Computed values

AgInSeS (I212121) by r2SCANh -> unit-cell volume 418.4 Å³, number of formula units Z 4
AuSnAs (P3m1, No. 156) by HSE06 -> unit-cell volume (3 atoms) 65.06 Å³, volume per atom 21.69 Å³
NbZnIn₂ (P4/mmm, No. 123) by r2SCAN+SOC -> unit-cell volume 75.01 Å³, number of atoms in the cell 4, volume per atom 18.75 Å³
Rb2KGaAs2 (Ibam) by r2SCAN+rVV10 -> unit-cell volume (Z = 4) 771.8 Å³, volume per atom 32.16 Å³
LaAg₂Al (Pnma, No. 62) by r2SCAN -> unit-cell volume (Z = 4) 357.3 Å³
N₃S₄Br (Cmcm, No. 63) by r2SCAN+D4 -> unit-cell volume 663.7 Å³, number of atoms in the cell 32
Nb₂O₂F₃ (C2/c, No. 15) by r2SCAN+rVV10 -> unit-cell volume 355.9 Å³, number of atoms in the cell 28, volume per atom 12.71 Å³
spinel ZnTi₂O₄ by BEEF-vdW (remark: doubtful: the cells may be in different spin or electronic states, so their differences needn't come from the stated change) -> unit-cell volume (Z = 8) 627.3 Å³, volume per atom 11.20 Å³
Ba₂AgCu (R3m, No. 160) by AM05 -> unit-cell volume (hexagonal axes, 12 atoms) 426.7 Å³
PtCu₃Al₄ (P4/mmm, No. 123) by optB86b-vdW -> unit-cell volume (Z = 1) 109.4 Å³, volume per atom 13.67 Å³
CoNiRu₂Cu₃ (Imm2, No. 44) by PET-OMat-S (machine-learned potential) -> unit-cell volume (14 atoms) 170.4 Å³
CuGeO₂ (P4/nmm, No. 129) by LDA -> unit-cell volume (8 atoms) 100.1 Å³, volume per atom 12.51 Å³
Tl₂NiSnTe₄ (I4̄2m, No. 121) by r2SCAN (remark: doubtful: it relaxed to a cell whose proportions differ from the given one's by over 8%) -> unit-cell volume 519.8 Å³, number of atoms in the cell 16
Fe₂Cr₃O₁₂ (P1̄, No. 2) by r2SCAN+U+rVV10 -> unit-cell volume 446.8 Å³, number of formula units Z 2
ZrPdHg₂ (P4/mmm, No. 123) by MACE-MPA-0 (machine-learned potential) (remark: doubtful: it relaxed to a cell whose proportions differ from the given one's by over 8%) -> unit-cell volume 80.30 Å³, number of formula units Z 1
Sr2ZnSiS5 (P21/c) by r2SCAN -> unit-cell volume (Z = 8) 1673 Å³
La₂Rh₄Ge₃ (Cmce, No. 64) by r2SCAN -> unit-cell volume 652.0 Å³, number of formula units Z 4
PbSn₃Se₈ (Cmmm, No. 65) by PBEsol -> unit-cell volume (Z = 2) 676.2 Å³, volume per atom 28.18 Å³
V₅Au (Cmmm, No. 65) by SevenNet-0 (machine-learned potential) -> unit-cell volume (12 atoms) 171.2 Å³, volume per atom 14.27 Å³
K2PbBrF6 (Fm-3m) by LDA -> unit-cell volume 803.2 Å³, number of formula units Z 4
MoWRh₄ (P1̄, No. 2) by r2SCAN -> unit-cell volume 170.6 Å³, number of formula units Z 2
Mg2Pd3Al5 (Cmc21) by r2SCAN -> unit-cell volume 656.0 Å³, number of atoms in the cell 40, volume per atom 16.40 Å³
PNF₂ (Cmc2₁, No. 36) by rev-vdW-DF2 -> unit-cell volume 224.3 Å³, number of atoms in the cell 16, volume per atom 14.02 Å³
Ce₃TiO₈ (P4/mmm, No. 123) by MACE-MPA-0 (machine-learned potential) -> unit-cell volume 150.8 Å³, number of atoms in the cell 12
CaMgO₂ (P4/nmm, No. 129) by SCAN -> unit-cell volume (Z = 2) 100.4 Å³, volume per atom 12.55 Å³
Sr₂NI (R3̄m, No. 166) by PBE+D3 -> unit-cell volume (hexagonal axes, Z = 3) 321.6 Å³
YAu3 (Pmmn) by vdW-DF3-opt2 -> unit-cell volume (Z = 2) 157.3 Å³
InGaMgO₄ (R3m, No. 160) by optB88-vdW -> unit-cell volume (hexagonal axes, Z = 3) 256.0 Å³
MgZnSe₂ (P3m1, No. 156) by MACE-MPA-0+D3(BJ) (machine-learned potential) -> unit-cell volume 98.05 Å³, number of formula units Z 1, volume per atom 24.51 Å³
Ca₂ZnNSb (P2₁/m, No. 11) by SevenNet-0 (machine-learned potential) -> unit-cell volume (10 atoms) 222.6 Å³
Ge₂In₂STe₄ (Cm, No. 8) by PBEsol -> unit-cell volume 490.1 Å³, number of atoms in the cell 18, volume per atom 27.23 Å³
GdTi₂B₆ (P6/mmm, No. 191) by r2SCAN -> unit-cell volume 87.03 Å³, number of formula units Z 1, volume per atom 9.670 Å³